DFT results

crystal & space group & method & result \\
\hline
PuBe$_{2}$CsF$_{8}$ & C2 & r²SCAN+U & nearest neighbours (Be–F) 1.48 Å; nearest neighbours (Pu–F) 2.31 Å; nearest neighbours (Cs–F) 3.06 Å \\
Tb$_{2}$O$_{2}$Se & P-3m1 & r²SCAN & nearest neighbours (Tb–O) 2.28 Å; nearest neighbours (Tb–Se) 2.98 Å \\
PuUN$_{2}$ & R-3m & r²SCAN & nearest neighbours (U–N) 2.39 Å; nearest neighbours (Pu–N) 2.54 Å \\
Mg2Au3Al2 & C2/m & r²SCAN & nearest neighbours (Au–Al) 2.50 Å; nearest neighbours (Mg–Au) 2.79 Å \\
KNa4GaO4 & Pbca & r²SCAN & nearest neighbours (Ga–O) 1.86 Å; nearest neighbours (Na–O) 2.27 Å; nearest neighbours (K–O) 2.63 Å \\
ordered BaHf$_{0.5}$Ti$_{0.5}$N$_{2}$ & P4mm & r²SCAN & nearest neighbours (Ti–N) 1.80 Å; nearest neighbours (Hf–N) 1.99 Å; nearest neighbours (Ba–N) 2.83 Å \\
NbO$_{2}$ & P2$_{1}$/c & r²SCAN & nearest neighbours (Nb–O) 2.02 Å \\
EuKP$_{3}$O$_{9}$ & P-6c2 & r²SCAN & nearest neighbours (P–O) 1.49 Å; nearest neighbours (Eu–O) 2.49 Å; nearest neighbours (K–O) 2.78 Å \\